First-principles data

Compound  Theory  Conventional cell volume (Z = 2) [Å³]
wurtzite boron phosphide  vdW-DF3-opt2  46.82